* La6C2NS3 (C2/m): DFT (r2SCAN) hull distance 28 meV per atom, cohesive energy of the solid 5.93 eV per atom, D(E$_{F}$) 0.20 per eV per atom, bare electronic specific heat coefficient γ 5.6 mJ/(mol K²), D$_{calc}$ 5.82 g/cm^3
* Sr$_{4}$RhPd (C2/c): DFT (r2SCAN) hull distance 13 meV per atom, cohesive energy of the solid 3.11 eV per atom, D(E$_{F}$) 0.43 per eV per atom, bare electronic specific heat coefficient γ 6.12 mJ/(mol K²), D$_{calc}$ 4.67 g/cm^3
* Ca$_{2}$Pd (P$\bar{6}$2m): DFT (r2SCAN) hull distance 37 meV per atom, cohesive energy of the solid 3.26 eV per atom, D(E$_{F}$) 0.52 per eV per atom, bare electronic specific heat coefficient γ 3.66 mJ/(mol K²), D$_{calc}$ 3.84 g/cm^3
* ScMgPd14 (P4/mmm): DFT (r2SCAN) hull distance 18 meV per atom, cohesive energy of the solid 4.29 eV per atom, D(E$_{F}$) 1.05 per eV per atom, bare electronic specific heat coefficient γ 39.5 mJ/(mol K²), D$_{calc}$ 10.66 g/cm^3
* Ba$_{3}$CuTc$_{2}$O$_{9}$ (C2/m): DFT (r2SCAN) hull distance 17 meV per atom, cohesive energy of the solid 5.41 eV per atom, D(E$_{F}$) 0.38 per eV per atom, bare electronic specific heat coefficient γ 13.3 mJ/(mol K²), D$_{calc}$ 6.79 g/cm^3
* Ca$_{2}$LaNi$_{8}$Pt (R$\bar{3}$m): DFT (r2SCAN) hull distance 7 meV per atom, cohesive energy of the solid 4.57 eV per atom, D(E$_{F}$) 0.60 per eV per atom, bare electronic specific heat coefficient γ 16.9 mJ/(mol K²), D$_{calc}$ 8.18 g/cm^3, energy of formation including the spin-orbit interaction -0.319 eV per atom
* MnSb$_{3}$ (Pnma): DFT (r2SCAN) hull distance 79 meV per atom, cohesive energy of the solid 2.75 eV per atom, D(E$_{F}$) 0.35 per eV per atom, bare electronic specific heat coefficient γ 3.28 mJ/(mol K²), D$_{calc}$ 6.30 g/cm^3, energy of formation including the spin-orbit interaction -0.039 eV per atom
* EuPo (Fm-3m): r²SCAN+rVV10 hull distance 0.0 meV per atom, cohesive energy of the solid 4.10 eV per atom, D(E$_{F}$) 0.13 per eV per atom, bare electronic specific heat coefficient γ 0.62 mJ/(mol K²), D$_{calc}$ 8.08 g/cm^3, energy of formation including the spin-orbit interaction -1.569 eV per atom
* Ti$_{5}$Rh$_{6}$Al (Immm): DFT (r2SCAN) hull distance 14 meV per atom, cohesive energy of the solid 5.86 eV per atom, D(E$_{F}$) 0.67 per eV per atom, bare electronic specific heat coefficient γ 19.0 mJ/(mol K²), D$_{calc}$ 8.44 g/cm^3
* Sc$_{3}$Ru$_{3}$As$_{2}$P (P$\bar{6}$2m): DFT (r2SCAN) hull distance 0.0 meV per atom, cohesive energy of the solid 5.63 eV per atom, D(E$_{F}$) 0.30 per eV per atom, bare electronic specific heat coefficient γ 6.30 mJ/(mol K²), D$_{calc}$ 7.29 g/cm^3
* Y$_{2}$ThSi$_{4}$ (Immm): DFT (r2SCAN) hull distance 0.0 meV per atom, cohesive energy of the solid 5.49 eV per atom, D(E$_{F}$) 0.36 per eV per atom, bare electronic specific heat coefficient γ 6.02 mJ/(mol K²), D$_{calc}$ 5.86 g/cm^3, energy of formation including the spin-orbit interaction -0.800 eV per atom
* CaPtIn$_{2}$ (Cmcm): DFT (r2SCAN) hull distance 0.0 meV per atom, cohesive energy of the solid 3.97 eV per atom, D(E$_{F}$) 0.40 per eV per atom, bare electronic specific heat coefficient γ 3.76 mJ/(mol K²), D$_{calc}$ 8.51 g/cm^3, energy of formation including the spin-orbit interaction -0.811 eV per atom
* Rh$_{5}$PdIn$_{6}$ (Cmmm): DFT (r2SCAN) hull distance 11 meV per atom, cohesive energy of the solid 4.32 eV per atom, D(E$_{F}$) 0.54 per eV per atom, bare electronic specific heat coefficient γ 15.4 mJ/(mol K²), D$_{calc}$ 10.91 g/cm^3
* Nb12AuSn3 (Pmmm): DFT (r2SCAN) hull distance 12 meV per atom, cohesive energy of the solid 5.84 eV per atom, D(E$_{F}$) 1.27 per eV per atom, bare electronic specific heat coefficient γ 48.0 mJ/(mol K²), D$_{calc}$ 9.40 g/cm^3, energy of formation including the spin-orbit interaction -0.200 eV per atom
* La2NiIr4Si3 (P-4m2): DFT (r2SCAN) hull distance 54 meV per atom, cohesive energy of the solid 6.45 eV per atom, D(E$_{F}$) 0.50 per eV per atom, bare electronic specific heat coefficient γ 11.7 mJ/(mol K²), D$_{calc}$ 11.32 g/cm^3, energy of formation including the spin-orbit interaction -0.942 eV per atom
* Zn$_{2}$Al$_{7}$ (P$\bar{3}$1m): DFT (r2SCAN) hull distance 27 meV per atom, cohesive energy of the solid 3.09 eV per atom, D(E$_{F}$) 0.35 per eV per atom, bare electronic specific heat coefficient γ 7.47 mJ/(mol K²), D$_{calc}$ 3.76 g/cm^3
* Ca$_{2}$YPt$_{4}$Ge$_{3}$ (P$\bar{4}$m2): DFT (r2SCAN) hull distance 109 meV per atom, cohesive energy of the solid 5.19 eV per atom, D(E$_{F}$) 0.45 per eV per atom, bare electronic specific heat coefficient γ 10.5 mJ/(mol K²), D$_{calc}$ 9.62 g/cm^3, energy of formation including the spin-orbit interaction -0.902 eV per atom
* La2AgBi (P4/mmm): r²SCAN+rVV10 hull distance 112 meV per atom, cohesive energy of the solid 4.21 eV per atom, D(E$_{F}$) 0.63 per eV per atom, bare electronic specific heat coefficient γ 5.92 mJ/(mol K²), D$_{calc}$ 8.29 g/cm^3, energy of formation including the spin-orbit interaction -0.658 eV per atom
* Y$_{4}$Cu$_{3}$Ag (Pmmm): DFT (r2SCAN) hull distance 25 meV per atom, cohesive energy of the solid 4.12 eV per atom, D(E$_{F}$) 0.54 per eV per atom, bare electronic specific heat coefficient γ 10.24 mJ/(mol K²), D$_{calc}$ 6.30 g/cm^3
* ZrTaIr$_{2}$ (Amm2): DFT (r2SCAN) hull distance 38 meV per atom, cohesive energy of the solid 7.76 eV per atom, D(E$_{F}$) 0.56 per eV per atom, bare electronic specific heat coefficient γ 5.32 mJ/(mol K²), D$_{calc}$ 15.78 g/cm^3, energy of formation including the spin-orbit interaction -0.789 eV per atom
* Ag2Zn (I4/mmm): DFT (r2SCAN) hull distance 13 meV per atom, cohesive energy of the solid 2.43 eV per atom, D(E$_{F}$) 0.28 per eV per atom, bare electronic specific heat coefficient γ 1.95 mJ/(mol K²), D$_{calc}$ 9.64 g/cm^3
* Pd$_{15}$Cu$_{4}$Au (P4/mmm): DFT (r2SCAN) hull distance 1 meV per atom, cohesive energy of the solid 4.08 eV per atom, D(E$_{F}$) 1.09 per eV per atom, bare electronic specific heat coefficient γ 51.4 mJ/(mol K²), D$_{calc}$ 11.79 g/cm^3, energy of formation including the spin-orbit interaction -0.062 eV per atom
* Co$_{2}$CuGe$_{2}$ (Pmma): DFT (r2SCAN) hull distance 25 meV per atom, cohesive energy of the solid 4.28 eV per atom, D(E$_{F}$) 0.41 per eV per atom, bare electronic specific heat coefficient γ 4.80 mJ/(mol K²), D$_{calc}$ 8.62 g/cm^3
* YScRhIr (F$\bar{4}$3m): DFT (r2SCAN) hull distance 49 meV per atom, cohesive energy of the solid 6.13 eV per atom, D(E$_{F}$) 0.31 per eV per atom, bare electronic specific heat coefficient γ 2.92 mJ/(mol K²), D$_{calc}$ 9.76 g/cm^3, energy of formation including the spin-orbit interaction -0.940 eV per atom